BaAu2O2 (space group I41/amd) by MACE-MPA-0 (machine-learned potential) => formation energy from the elements -1.2 eV/atom
YScO3 (100) [Pnma]/LaAlO3 (110) [Pm-3m] by r2SCAN+rVV10 => work per unit area to separate the interface into two free surfaces 3.23 J/m², shortest interatomic distance across the interface 1.93 Å, potential step due to the interface dipole -0.476 eV
barium europium zinc sulfide BaEuZnS3 (space group No. 63) by r2SCAN+rVV10 => magnitude of e²qQ/h at the Eu site 59.4 MHz, highest nuclear quadrupole resonance frequency of europium 17.2 MHz, principal EFG component Vzz at the Zn site -4.38 ×10²¹ V/m², η of the EFG at Zn 0.51, magnitude of e²qQ/h at the Zn site 12.9 MHz, highest nuclear quadrupole resonance frequency of zinc 3.70 MHz
zirconium silicide Zr2Si (space group No. 194) by DFT-LDA => calculated band-gap energy 0.0 eV [measured: Zr2Si (tetragonal, I4/mcm): band gap 0 eV (metallic, no gap)]
scandium tungsten nitride ScWN3 (space group No. 161) by r2SCAN meta-GGA => calculated rate of change of the minimum vertical gap with the natural logarithm of volume 0.71 eV, bulk modulus 194 GPa
AsN2Se2 (space group No. 12) by r2SCAN+rVV10 => interband contribution to ε2 at 3 eV 11, interband contribution to ε2 at 5 eV 10
CoSc7I12 (space group R-3), (11-20) surface, ending in I over I, I and Sc by r2SCAN+rVV10 => surface energy γ 0.2 J/m²
Co2AlGe2 (space group P-3m1) by r2SCAN meta-GGA => Co 3d partial density of states at the Fermi level per eV per Co atom 0.54, Al 3p partial density of states at the Fermi level per eV per Al atom 0.11, Ge 4s partial density of states at the Fermi level per eV per Ge atom 0.062, Ge 4p partial density of states at the Fermi level per eV per Ge atom 0.12
BaSr2In3 (space group P4/mmm), (110) surface, 8.6 Å film by r2SCAN meta-GGA => density of states within about 0.2 eV of the Fermi energy 0.841 states/eV per atom
cesium yttrium cadmium chloride CsYCdCl6 (space group No. 149) by PET-OMAD-S (machine-learned potential) => cell volume per atom 34 A^3/atom
La-Co-Pt-Al compound LaCoPt2Al2 (space group No. 66) by GGA-PBEsol => isotropic shear modulus μ (Hill approximation) 76.68 GPa, E_VRH 196.8 GPa, Γ-point frequency of the computational cell's topmost phonon branch 414.0 1/cm, Poisson's ratio (Voigt–Reuss–Hill average) 0.283, longitudinal wave velocity of the polycrystalline aggregate 4.915 km s⁻¹, polycrystalline transverse sound velocity 2.702 km s⁻¹
CoC8O4F4·4H2O(101) (space group No. 2), outermost layer H (out of OH), subsurface O (out of OH) and H, from the bulk band edges by r2SCAN+U+rVV10 => E_vac − E_CBM 2.8 eV
K2Ru(SO4)2·6H2O (space group No. 14) by r2SCAN meta-GGA => electron effective mass along the b axis 1.4 mₑ, electron effective mass in a direction tilted 3 degrees from the c axis 1.4 mₑ, conduction-band effective mass 3° off the bc-plane normal 1.7 mₑ
Sc-Ni-Zn compound Sc2NiZn (space group No. 123) by r2SCAN meta-GGA => volume-normalised absorption cross-section of a small spherical particle in water over 400–700 nm 19 μm²/μm³, volume-normalised absorption cross-section of a small spherical particle in water over 700–1350 nm 10 μm²/μm³
silver zinc aluminum oxide AgZn2AlO4 (space group No. 121) by HSE06 hybrid DFT => calculated band-gap energy 1.9 eV
Li4AuNI2 (space group No. 71) by PBEsol+U (remark: doubtful) => average ε∞ 5.521, n∞ (orientational average) 2.350
non-crystalline Hf–Lu–Si–O–N (18.6 at.% Hf, 14.5 at.% Lu, 4.1 at.% Si, 54.7 at.% O and 8.2 at.% N) by r2SCAN+rVV10 (remark: a learned potential made the glass) => mass per unit volume 8.922 g/cm3, Young's modulus E 141 GPa, cation coordination number (mean) 5.94, bond length averaged over all bonds 2.134 Å, E_form -3.39 eV/atom
GaB5N3P3 (space group No. 8) by HSE06 hybrid DFT (remark: doubtful: it includes the strain energy of another functional's geometry) => formation energy from the elements -0.2 eV/atom
Nb7Rh6 (space group R-3m), (10-11) surface, 8.9 Å film by DFT-LDA => density of states within about 0.2 eV of the Fermi energy 1.190 states/eV per atom
monoclinic ZrO2(11-1), outermost layer O, subsurface O and O by r2SCAN meta-GGA => calculated Eg,surf 3.86 eV
calcium platinum fluoride CaPtF6 (space group No. 148), holes by r2SCAN with spin–orbit coupling (remark: The holes are so heavy that they may hop rather than move in bands, which the calculation assumes) => S (900 K, doping 1e+18 cm⁻³) 851 uV/K, S (900 K, doping 1e+19 cm⁻³) 652 uV/K, S (900 K, doping 1e+20 cm⁻³) 454 uV/K, S (900 K, doping 1e+21 cm⁻³) 252 uV/K
TiAs2O7 (space group No. 15), As interstitial, in the growth that favours it most by r2SCAN with HSE06 band edges (remark: further charges may be stable) => energy of defect formation with the Fermi level at the gap centre 1.40 eV
MoO(HSO4)(SO4) (space group No. 14) by r2SCAN+U+rVV10 => intralayer electron effective mass 50 mₑ, n-type DOS effective mass 18 mₑ, 300 K effective density of conduction-band states NC 1.9e+21 cm^-3, ΔE to next CB (same spin) 0.00 eV, hole eff. mass (in-plane) 45 mₑ, m*_DOS,h 19 mₑ
K-Ba-Hg compound KBaHg4 (space group No. 44) by r2SCAN meta-GGA => reflectance at a wavelength of 450 nm 45 %, reflectance at a wavelength of 550 nm 45 %, reflectance at a wavelength of 633 nm 47 %, reflectance at a wavelength of 650 nm 47 %